Simulation summary

HSE06 gives orthorhombic CaSb2O6 (calcium metaantimonate) (space group #60) a Young's modulus calculated with HSE06 of 143 GPa, an elastic shear modulus of 55.1 GPa and a HSE06 bulk modulus of 119 GPa.